Computed values

At the r²SCAN level, VW₅Ir₆ [Immm] (remark: metallic, and in good metals electrons carry most of the heat) shows a bulk over shear modulus of 1.80, a longitudinal sound speed of 5.51 km/s, a transverse sound speed of 3.12 km/s, a mean sound speed of 3.47 km/s, a Debye temperature of 421 K and a minimum lattice thermal conductivity of 1.1 W/(m K).

According to r²SCAN, Ca6MgAg2 [Immm] (remark: metallic, and in good metals electrons carry most of the heat) has a bulk over shear modulus of 2.32, a longitudinal sound speed of 3.89 km/s, a transverse sound speed of 2.04 km/s, a mean sound speed of 2.28 km/s, a Debye temperature of 211 K and a minimum lattice thermal conductivity of 0.43 W/(m K).

According to r2SCAN+U, Ba₂CoF₆ [Cmce] has a bulk over shear modulus of 2.92, a longitudinal sound speed of 4.46 km/s, a transverse sound speed of 2.16 km/s, a mean sound speed of 2.43 km/s, a Debye temperature of 283 K and a minimum lattice thermal conductivity of 0.75 W/(m K).

At the r2SCAN+rVV10 level, RhSiTe₃ [R3̄] shows a bulk over shear modulus of 1.80, a longitudinal sound speed of 3.16 km/s, a transverse sound speed of 1.78 km/s, a mean sound speed of 1.99 km/s, a Debye temperature of 198 K and a minimum lattice thermal conductivity of 0.42 W/(m K).

At the r2SCAN+rVV10 level, Y₄AsTeSe₂ [P2/m] (remark: metallic, and in good metals electrons carry most of the heat) shows a bulk over shear modulus of 1.74, a longitudinal sound speed of 4.84 km/s, a transverse sound speed of 2.76 km/s, a mean sound speed of 3.07 km/s, a Debye temperature of 312 K and a minimum lattice thermal conductivity of 0.67 W/(m K).

At the r²SCAN level, CuNiCo₄Se₈ [F4̄3m] (remark: metallic, and in good metals electrons carry most of the heat) shows a bulk over shear modulus of 2.65, a longitudinal sound speed of 4.83 km/s, a transverse sound speed of 2.42 km/s, a mean sound speed of 2.71 km/s, a Debye temperature of 312 K and a minimum lattice thermal conductivity of 0.80 W/(m K).

According to r2SCAN+rVV10, Bi₆GeTe₁₀ [R3̄m] has a bulk over shear modulus of 1.56, a longitudinal sound speed of 2.77 km/s, a transverse sound speed of 1.63 km/s, a mean sound speed of 1.80 km/s, a Debye temperature of 166 K and a minimum lattice thermal conductivity of 0.32 W/(m K).

At the r2SCAN+U level, SrFeSn(PO₄)₃ [R3̄] shows a bulk over shear modulus of 1.07, a longitudinal sound speed of 5.56 km/s, a transverse sound speed of 3.59 km/s, a mean sound speed of 3.94 km/s, a Debye temperature of 497 K and a minimum lattice thermal conductivity of 1.3 W/(m K).